{"formula": "Al2ZrN2", "sg": "C2/m", "xc": "r2SCAN+rVV10", "unit-cell volume [Å³]": 115.7, "number of formula units Z": 2}
{"formula": "Ga4BSb5", "sg": "Imm2, orthorhombic", "xc": "r2SCAN", "unit-cell volume [Å³]": 528.4, "number of formula units Z": 2}
{"formula": "Te2MoO9", "sg": "P4/mmm, tetragonal", "xc": "PBEsol", "unit cell volume (Z = 1) [Å³]": 164.5}
{"formula": "LaPtTe", "sg": "P-6m2, hexagonal", "xc": "r2SCAN", "unit-cell volume (Z = 1) [Å³]": 76.45}
{"formula": "HfZr2TaSi4", "sg": "Pmm2", "xc": "PBEsol", "cell volume [Å³]": 135.9, "number of atoms in the cell": 8}
{"formula": "HfSnS4", "sg": "Pnc2", "xc": "PET-OMAD-S (machine-learned potential)", "cell volume V (12 atoms) [Å³]": 260.3, "volume per atom [Å³]": 21.69}
{"formula": "Li2ClBr", "sg": "Pmc21, orthorhombic", "xc": "LDA", "cell volume [Å³]": 171.4, "number of formula units Z": 2}
{"formula": "Hf2TiO6", "sg": "Pbcn, orthorhombic", "xc": "HSE06", "unit cell volume (Z = 4) [Å³]": 411.1}
{"formula": "Ba2SrPbTe4", "sg": "P2/m", "xc": "vdW-DF-cx", "unit-cell volume (8 atoms) [Å³]": 308.7}
{"formula": "Tl2SnGeI6", "sg": "P4mm", "xc": "r2SCAN+rVV10", "cell volume V (10 atoms) [Å³]": 439.0}
{"formula": "FePdAs", "sg": "P21/m, monoclinic", "xc": "r2SCAN", "cell volume (Z = 2) [Å³]": 87.84}
{"formula": "Ca3Ga2Si3O12 garnet", "xc": "r2SCAN+rVV10", "unit cell volume [Å³]": 1707, "number of atoms in the cell": 160}
{"formula": "zinc-blende ZnS", "sg": "F-43m, cubic", "xc": "PET-OMat-S (machine-learned potential)", "conventional cell volume [Å³]": 161.7, "number of atoms in the cell": 8, "volume per atom [Å³]": 20.21}
{"formula": "sodium gallate", "sg": "P63/mmc, hexagonal", "xc": "PBEsol", "conventional cell volume [Å³]": 98.88, "number of formula units Z": 2, "volume per atom [Å³]": 12.36}
{"formula": "In5AlP6", "sg": "Cm", "xc": "MACE-MPA-0 (machine-learned potential)", "unit cell volume (Z = 2) [Å³]": 614.1}
{"formula": "GaAlBAs3", "sg": "Imm2", "xc": "PBEsol+D3(BJ)-ATM", "volume of the unit cell [Å³]": 228.1, "number of formula units Z": 2}